PET-MAD-S 1.6 (machine-learned potential) predicts that HfNb2 (Cmmm) has a conventional cell volume of 233.4 Å³ and a number of atoms in the cell of 12.
MACE-MPA-0 (machine-learned potential) gives Bi3Nb4Rh4Sb (P-43m) a unit cell volume of 251.7 Å³ and a number of atoms in the cell of 12.
HSE06+D3 predicts that As2Bi4O3 (P-3m1) has a unit-cell volume (9 atoms) of 185.5 Å³ and a volume per atom of 20.61 Å³.
r2SCAN gives AgO4Ra3 (Pmmm) a unit cell volume of 165.0 Å³, a number of atoms in the cell of 8 and a volume per atom of 20.63 Å³.
r²SCAN+rVV10 gives INaO3 (R3c) a volume of the conventional unit cell (hexagonal axes) of 455.4 Å³ and a number of formula units Z of 6.
PBEsol predicts that NbO6Sr2Yb (P21/c) has a unit cell volume of 272.8 Å³ and a number of formula units Z of 2.
r2SCAN gives AlMgRbS3 (Cmcm) a volume of the unit cell (Z = 4) of 582.2 Å³.
r2SCAN predicts that TiW (Amm2) has a cell volume of 257.1 Å³ and a number of formula units Z of 8.
r²SCAN+rVV10 predicts that Cd4BeTe5 (I-4) has a conventional cell volume of 633.2 Å³, a number of atoms in the cell of 20 and a volume per atom of 31.66 Å³.
r2SCAN gives AlGaMo6 (Pm-3) a conventional cell volume (8 atoms) of 120.7 Å³.
r2SCAN gives BaCo2F6 (P-31m) a cell volume of 140.2 Å³ and a number of atoms in the cell of 9.
MACE-MPA-0 (machine-learned potential) gives Ga6InSb7 (Imm2) a unit cell volume (Z = 2) of 858.5 Å³.
PET-OMAD-S (machine-learned potential) gives MgN2Zr (I41/amd) a unit cell volume (16 atoms) of 180.1 Å³.
r²SCAN+U gives BeCo23O24 (P1) a cell volume V of 559.7 Å³ and a number of atoms in the cell of 48.
r²SCAN+rVV10 gives MoTe2Se2Br (P-1) a unit cell volume (Z = 2) of 334.0 Å³.
r²SCAN+rVV10 gives CsAlI4 (Pnma) a volume of the unit cell of 1111 Å³ and a number of formula units Z of 4.
PET-OMAD-S+D3(BJ) (machine-learned potential) predicts that AlInSb2 (Pmn21) has a unit cell volume of 244.6 Å³, a number of formula units Z of 2 and a volume per atom of 30.58 Å³.
PBEsol gives RhS2Te (R-3m) a volume of the unit cell (hexagonal axes) of 247.5 Å³ and a number of atoms in the cell of 12.
MACE-MPA-0 (machine-learned potential) predicts that Co4NiTa (F-43m) has a unit cell volume (Z = 4) of 289.8 Å³.
PET-OMat-S (machine-learned potential) gives AlAs2Ga2In2P3 (Cm) a cell volume of 480.9 Å³ and a number of atoms in the cell of 20.
PBEsol gives LaSe (Immm) a unit cell volume of 109.0 Å³ and a number of formula units Z of 2.
LDA predicts that As2LiNi2 (I4/mmm) has a unit cell volume of 147.6 Å³ and a number of atoms in the cell of 10.
PBEsol predicts that InN2Y (P3m1) has a conventional cell volume of 65.87 Å³, a number of atoms in the cell of 4 and a volume per atom of 16.47 Å³.
MACE-MPA-0 (machine-learned potential) predicts that Si4TiZr (F222) has a unit-cell volume of 366.1 Å³, a number of formula units Z of 4 and a volume per atom of 15.25 Å³.
PET-MAD-S 1.6+D3(BJ) (machine-learned potential) predicts that F3Rn (P21/c) has a cell volume V (16 atoms) of 296.8 Å³.
r2SCAN gives GaLa3 (P63/mmc) a cell volume of 241.3 Å³ and a number of atoms in the cell of 8.
MACE-MPA-0 (machine-learned potential) gives CdCu2O4Sn (Imm2) (remark: not the ground state) a volume of the conventional unit cell of 267.2 Å³ and a number of formula units Z of 2.
PBEsol predicts that Ga9In3N2 (P-3m1) has a cell volume of 248.5 Å³ and a number of formula units Z of 1.
r²SCAN+rVV10 predicts that HgMg2Se4Zn (I-42m) has a unit cell volume of 411.7 Å³ and a number of atoms in the cell of 16.
PBEsol gives AsGa3Sb2 (I-4m2) a cell volume of 318.6 Å³, a number of formula units Z of 2 and a volume per atom of 26.55 Å³.
SevenNet-l3i5 (machine-learned potential) gives BaAu2O4 (I41/a) a unit-cell volume (Z = 4) of 451.2 Å³.
PBEsol gives Au3Mo (R-3m) a cell volume (hexagonal axes) of 197.9 Å³ and a number of atoms in the cell of 12.